PBE+D3(BJ) predicts that Al2PSb (space group P3m1, No. 156) has a volume of the conventional unit cell of 98.96 Å³ and a number of atoms in the cell of 4.
PET-OMAD-S (machine-learned potential) gives Ca2AsI (space group R-3m) a volume of the conventional unit cell (hexagonal axes, 12 atoms) of 357.4 Å³ and a volume per atom of 29.78 Å³.
SevenNet-0 (machine-learned potential) gives CoRu (space group R-3m, No. 166) (remark: not the ground state) a volume of the conventional unit cell (hexagonal axes, Z = 3) of 74.60 Å³.
r2SCAN+U gives Lu24Cu7CoO48 (space group P-1, No. 2) a volume of the conventional unit cell (Z = 1) of 976.0 Å³.
PBEsol predicts that Sn3Ge3P5N3 (space group P-6, No. 174) has a volume of the conventional unit cell of 274.0 Å³ and a number of formula units Z of 1.
PET-OMAD-S (machine-learned potential) predicts that SnPbGe4Si10 (space group Amm2, No. 38) has a volume of the conventional unit cell of 716.2 Å³ and a number of atoms in the cell of 32.
PBEsol predicts that BaSr2CaS4 (space group Cmmm, No. 65) has a volume of the conventional unit cell of 427.3 Å³ and a number of formula units Z of 2.
r²SCAN predicts that Au2Al2Sn (space group P6_3/mmc, No. 194) has a volume of the conventional unit cell (10 atoms) of 198.8 Å³.
r2SCAN+rVV10 predicts that Mn3ReO6 (space group P2_1/c, No. 14) has a volume of the conventional unit cell of 207.8 Å³, a number of atoms in the cell of 20 and a volume per atom of 10.39 Å³.
MACE-MPA-0 (machine-learned potential) predicts that thortveitite-type Mg2As2O7 (space group C2/m) has a volume of the conventional unit cell (Z = 2) of 272.1 Å³.
SevenNet-l3i5 (machine-learned potential) gives Pb2ZrHfO6 (space group P4mm, No. 99) a volume of the conventional unit cell of 148.6 Å³ and a number of formula units Z of 1.
PBEsol gives ZrMn6GaPb5 (space group P-6m2) (remark: not the ground state) a volume of the conventional unit cell of 226.6 Å³ and a number of formula units Z of 1.
optB88-vdW predicts that SnSSe (space group P6_3mc, No. 186) has a volume of the conventional unit cell of 144.0 Å³ and a number of formula units Z of 2.
r2SCAN+U+rVV10 predicts that Cr3Si4O12 (space group P-1) has a volume of the conventional unit cell (Z = 1) of 222.1 Å³.
r²SCAN gives LaNiAl3 (space group I4mm, No. 107) a volume of the conventional unit cell (Z = 2) of 192.5 Å³.
PBEsol gives Al4P3Sb (space group Amm2, No. 38) a volume of the conventional unit cell of 359.6 Å³, a number of formula units Z of 2 and a volume per atom of 22.48 Å³.
HSE06 predicts that Cs2MoO4 (space group Fddd) has a volume of the conventional unit cell (Z = 8) of 1427 Å³.
r²SCAN gives cubic perovskite SRO a volume of the conventional unit cell (5 atoms) of 61.08 Å³.
r2SCAN+rVV10 gives CaBr2 (calcium bromide) (space group I4_1/amd, No. 141) a volume of the conventional unit cell (12 atoms) of 407.0 Å³.
PET-OMAD-S (machine-learned potential) gives PtAgIn6 (space group P-6m2, No. 187) a volume of the conventional unit cell of 182.8 Å³ and a number of formula units Z of 1.
vdW-DF2 predicts that Rb2HgSnTe4 (space group I-42m, No. 121) has a volume of the conventional unit cell of 816.1 Å³ and a number of atoms in the cell of 16.
HSE06 gives ThGeO4 (space group I41/a) a volume of the conventional unit cell (Z = 4) of 304.3 Å³.
HSE06 predicts that CuInI2 (space group I4/mcm, No. 140) has a volume of the conventional unit cell (16 atoms) of 509.1 Å³.
r²SCAN gives KCu3Cl6 (space group C2/m, No. 12) a volume of the conventional unit cell of 446.0 Å³, a number of formula units Z of 2 and a volume per atom of 22.30 Å³.
r²SCAN gives B1 zinc(II) selenide a volume of the conventional unit cell of 150.3 Å³ and a number of atoms in the cell of 8.
r²SCAN gives Cd2Hg4STe5 (space group P3m1, No. 156) a volume of the conventional unit cell of 405.1 Å³ and a number of atoms in the cell of 12.
r²SCAN gives CoSi (cobalt monosilicide) (space group C2/m, No. 12) a volume of the conventional unit cell of 184.4 Å³, a number of atoms in the cell of 16 and a volume per atom of 11.53 Å³.
r²SCAN gives Zr4CuGa (space group I422, No. 97) a volume of the conventional unit cell (12 atoms) of 235.6 Å³ and a volume per atom of 19.63 Å³.
r2SCAN+rVV10 gives SnO (stannous oxide) (space group Pca2_1, No. 29) a volume of the conventional unit cell (Z = 4) of 152.1 Å³.
PBEsol predicts that NiAgCu2 (space group Pmm2, No. 25) has a volume of the conventional unit cell of 49.97 Å³ and a number of formula units Z of 1.
LDA predicts that 3R-CaGe2 (space group R-3m) has a volume of the conventional unit cell (hexagonal axes, 9 atoms) of 202.9 Å³ and a volume per atom of 22.55 Å³.
LDA predicts that Ga4Al3As7 (space group Cm, No. 8) has a volume of the conventional unit cell of 625.9 Å³ and a number of atoms in the cell of 28.